First-principles data

crystal & symmetry & method & remark & result \\
\hline
AuAg$_3$ & R$\bar{3}$m & PET-OMat-S (machine-learned potential) & - & unit cell volume (hexagonal axes) 214.1 Å³; number of atoms in the cell 12 \\
Na$_3$Tl$_2$InO$_6$ & C2/m & r²SCAN & - & volume of the unit cell (24 atoms) 313.9 Å³ \\
AgAu$_4$SbSn$_2$ & Pmm2 & SG4 & - & cell volume 162.2 Å³; number of atoms in the cell 8 \\
NdIr2 & Fd-3m & GGA-PBEsol & - & conventional cell volume 437.5 Å³; number of formula units Z 8 \\
Cs2AgRhF6 & Fm-3m & r2SCAN+rVV10 & - & cell volume 675.6 Å³; number of formula units Z 4 \\
SrMn$_2$Co$_2$AlGe$_2$Si & P4mm & r²SCAN & - & unit-cell volume (9 atoms) 141.3 Å³; volume per atom 15.70 Å³ \\
gamma-ZrH & P42/mmc & r²SCAN & - & unit cell volume (Z = 2) 52.46 Å³ \\
BiRuO$_3$ & R3m & SevenNet-l3i5 (machine-learned potential) & - & unit cell volume (hexagonal axes) 204.2 Å³; number of atoms in the cell 15 \\
MoSi2-type Hf$_2$Cu & I4/mmm & PET-MAD-S 1.6 (machine-learned potential) & - & cell volume 110.5 Å³; number of formula units Z 2 \\
ordered CaMgSe$_{0.5}$S$_{1.5}$ & P2/c & r²SCAN & - & unit-cell volume 337.0 Å³; number of atoms in the cell 16 \\
Sc$_4$Pt$_2$Ga & R$\bar{3}$m & r²SCAN & - & conventional cell volume (hexagonal axes) 415.4 Å³; number of atoms in the cell 21 \\
Sc$_3$Zn & I4/mmm & OFR2 & - & unit-cell volume 167.0 Å³; number of atoms in the cell 8; volume per atom 20.87 Å³ \\
HgSnSe & Cmme & GGA-PBEsol & - & unit cell volume 308.8 Å³; number of atoms in the cell 12 \\
CdZn$_5$Se$_2$Te$_4$ & P3m1 & PET-OMAD-S (machine-learned potential) & - & unit-cell volume 325.0 Å³; number of formula units Z 1; volume per atom 27.09 Å³ \\
YHfFe$_2$CGe$_2$ & Cm & r²SCAN & - & volume of the conventional unit cell 207.8 Å³; number of atoms in the cell 14 \\
CsRbNa2SeS & Amm2 & GGA-PBEsol & doubtful: it relaxed to a cell whose proportions differ from the given one's by over 8% & unit cell volume (48 atoms) 1436 Å³ \\